Simulation summary

crystal & symmetry & case & functional & remark & result & experiment \\
\hline
C$_{16}$H$_{16}$CdO$_{10}$S & C2 & - & r2SCAN+rVV10 & - & electron density of states mass 11 m_e; effective density of conduction states at 300 K 9.3e+20 per cm³; distance to the next conduction band 0.12 eV; hole mass 12 m_e; hole density of states mass 12 m_e; effective density of valence states at 300 K 1e+21 per cm³ & - \\
K$_3$PO$_4$ & Pnma & - & r²SCAN & - & energy above hull 0.0 meV/atom; cohesive energy 4.56 eV/atom; density 2.63 g/cm³ & density = 2.564 g/cm³ (rhombic, specific gravity) \\
ScPtSn & P6$_3$mc & - & MGGAC & - & calculated band gap 0.00 eV & - \\
ordered CuIn$_{0.5}$Ga$_{0.5}$TeSe & C2 & vacant copper site (Va$_\text{Cu}$) & a hydrogen-like model (on r2SCAN+rVV10's band mass) & a hydrogen-like estimate & defect's acceptor level by HSE06, above the valence-band top 0.03 eV; defect's deepest level by HSE06, from the nearer band edge 0.03 eV & - \\